Simulation summary

* Ti7SiN8 (space group Fm-3m), dilute Y impurity: DFT (r2SCAN) (remark: it replaces Si) heat of solution at saturation -1.20 eV, change of volume 12.3 Å³ per solute atom
* Pd3Si (space group Pnma), dilute P impurity: DFT (r2SCAN) (remark: it replaces Si) heat of solution at saturation -0.01 eV, change of volume 0.6 Å³ per solute atom
* B2 RhAl (space group Pm-3m), dilute Zn solute: DFT (r2SCAN) (remark: it replaces Al) heat of solution at saturation -0.13 eV, change of volume -0.3 Å³ per solute atom
* B20 iron monogermanide, dilute Sb impurity: DFT (r2SCAN) (remark: it replaces Ge) heat of solution at saturation 0.99 eV, change of volume 9.0 Å³ per solute atom
* C54 TiSi2 (space group Fddd), dilute Al solute: DFT (r2SCAN) (remark: it replaces Si) heat of solution at saturation 0.71 eV, change of volume 3.6 Å³ per solute atom
* rock-salt titanium(III) nitride, dilute As impurity: DFT (r2SCAN) (remark: it replaces N) heat of solution at saturation 4.31 eV, change of volume 14.6 Å³ per solute atom
* anti-rutile dititanium nitride, dilute Sn impurity: DFT (r2SCAN) (remark: it replaces Ti) heat of solution at saturation 4.40 eV, change of volume 6.3 Å³ per solute atom
* monoclinic molybdenum(IV) telluride, dilute Mn impurity: r2SCAN+rVV10 (remark: it replaces Mo) heat of solution at saturation 0.75 eV, change of volume 0.5 Å³ per solute atom, solute moment 2.9 μB
* 3R-calcium disilicide (space group R-3m), dilute B on the Si site: DFT (r2SCAN) heat of solution at saturation 1.39 eV, change of volume -12.0 Å³ per solute atom, strongest binding with a neighbouring vacancy -0.05 eV
* ZrFe4P2 (space group P42/mnm), dilute Mo solute: DFT (r2SCAN) (remark: it replaces Fe) heat of solution at saturation 0.85 eV, change of volume 4.2 Å³ per solute atom, solute moment -0.1 μB
* orthorhombic nickel monogermanide (space group Pnma), dilute Ga impurity: DFT (r2SCAN) (remark: it replaces Ge) heat of solution at saturation 0.05 eV, change of volume -0.8 Å³ per solute atom
* SrRuO3 (monostrontium ruthenate) (space group Pnma), dilute Nb impurity: DFT (r2SCAN) (remark: it replaces Ru) heat of solution at saturation -0.04 eV, change of volume 4.2 Å³ per solute atom